Calculated properties

## beta-HfNBr in R-3m, holes
r²SCAN with spin–orbit coupling results
Seebeck coefficient S at T = 900 K and doping concentration 1e+18 cm⁻³: 659 μV/K
Seebeck coefficient S at T = 900 K and doping concentration 1e+19 cm⁻³: 461 μV/K
Seebeck coefficient S at T = 900 K and doping concentration 1e+20 cm⁻³: 266 μV/K
Seebeck coefficient S at T = 900 K and doping concentration 1e+21 cm⁻³: 99 μV/K